Q: What does r2SCAN+U give for Ba₄GdCo₃O₁₂ in #8?
A: The magnetic moment is 0.35 μB/atom.

Q: What does BLYP give for IrPdO4 in Cmmm (+0.75% biaxial strain in the (001) plane)?
A: The magnetic moment is 0.02 μB/atom.

Q: What does r2SCAN+rVV10 give for RaZrSe₃ in #185?
A: The magnetic moment is 0.00 μB/atom.

Task: estimate the r2SCAN+rVV10 result for LiAsSeS in #9.
Answer: magnetic moment 0.00 μB/atom